compound  symmetry  system  functional  remark  result
tetragonal ordered In0.25Ga0.25Al0.5P  #82  -  B1WC  -  calculated band gap 2.36 eV
cubic ScAu  #221  dilute Ir solute  r2SCAN  it replaces Au; with a chemical potential of -1.28 eV for the replaced atom  E_sol relative to the pure solute element -1.69 eV
rhombohedral ordered Cd0.4Zn0.6S0.4Te0.6  #160  -  PBEsol  -  modulus of rigidity (Hill average) 20.11 GPa; VRH Young's modulus 53.50 GPa; C11 81.68 GPa; C12 37.71 GPa; C13 34.49 GPa; C33 96.52 GPa
VRe2O9  Cmc21  -  r²SCAN+U+rVV10 and HSE06  signs depend on the cell's orientation  piezoelectric stress coefficient e15 -0.13 C m⁻²; piezoelectric stress coefficient e24 0.05 C m⁻²; piezoelectric stress coefficient e31 0.11 C m⁻²; piezoelectric stress coefficient e32 0.21 C m⁻²; piezoelectric stress coefficient e33 -0.13 C m⁻²
C10H4Cl2N2S  P-1  -  r²SCAN+rVV10  -  effective mass of electrons (21° from the normal to the a–c plane) 1.2 m_0; m_e* along a 7.7 m_0
hexagonal Ti2TaC  #194  -  HSE06  doubtful: the cell is unstable against strain in DFT  modulus of rigidity (Hill average) 62.43 GPa; VRH Young's modulus 168.2 GPa; C11 326.2 GPa; C12 168.3 GPa; C13 82.05 GPa; C33 343.3 GPa
Fe2RhPt3  Cmmm  -  r2SCAN  -  V_zz at the Fe nucleus 1.99 ×10²¹ V/m²; EFG asymmetry (Fe) 0.23; V_zz at the Rh nucleus -1.40 ×10²¹ V/m²
amorphous Zn56Ga26Sn18 oxide  -  -  r²SCAN+rVV10  a learned potential made the glass  specific mass 5.86 g/cm³
VFeIrPt  Pmmm  -  MACE-MPA-0 (machine-learned potential)  -  lowest zone-center optical phonon frequency (negative if imaginary) 100.0 cm^-1
rhombohedral In6TeO12  #148  -  HSE06  -  calculated largest gap near E_F 2.846 eV; calculated E_gap (HOMO-LUMO) 2.846 eV
(0001)-oriented rhombohedral Bi2Se2S surface  #166  -  r²SCAN+rVV10  -  valence band maximum below the vacuum level 5.91 eV
orthorhombic GdScS2I2  #25  -  r²SCAN+rVV10 shifted to the HSE06 gap  -  refractive index in the long-wavelength limit 2.27; high-frequency dielectric constant ε_∞ 5.15; n at 589 nm 2.42; long-wavelength Δn 0.114; optical birefringence at 589 nm 0.156; Abbe number V_d 10